When orthorhombic Tl2SnO3 (Pnma) is calculated with r²SCAN, the volume of the conventional unit cell is 525.8 Å³ and the number of formula units Z is 4.

When rhombohedral InGa3BAs5 (R3m) is calculated with PBEsol, the volume of the conventional unit cell (hexagonal axes) is 657.4 Å³ and the number of formula units Z is 3.

We ran r²SCAN on La3CuZn2Sn3 (P-62m) and found that its volume of the conventional unit cell is 235.1 Å³ and its number of formula units Z is 1.

When cubic Sr6AlGaO2 (Fm-3m) is calculated with PBEsol, the volume of the conventional unit cell (40 atoms) is 1055 Å³ and the volume per atom is 26.37 Å³.

We ran r2SCAN+U on tetragonal Co2O(PO4) (I4_1/amd) and found that its volume of the conventional unit cell (Z = 4) is 347.2 Å³.

We ran MS1 on orthorhombic HfTaW (Imma) and found that its volume of the conventional unit cell (12 atoms) is 222.9 Å³.

We ran r²SCAN on hexagonal Ca3In (P6_3/mmc) and found that its volume of the conventional unit cell is 272.6 Å³ and its number of formula units Z is 2.

When monoclinic AgBiCu23As7S32 (Cm) is calculated with r2SCANh, the volume of the conventional unit cell (Z = 2) is 2369 Å³.

We ran r²SCAN on monoclinic Zr2Ti2C3 (C2/m) and found that its volume of the conventional unit cell (14 atoms) is 187.6 Å³.

We ran r²SCAN on orthorhombic LaPt (Cmcm) and found that its volume of the conventional unit cell (Z = 4) is 202.4 Å³.

When cubic V3Pt (Pm-3m) is calculated with r²SCAN, the volume of the conventional unit cell (4 atoms) is 55.36 Å³ and the volume per atom is 13.84 Å³.

When cubic LiTcO4 (Fd-3m) is calculated with r²SCAN, the volume of the conventional unit cell is 642.7 Å³ and the number of formula units Z is 8.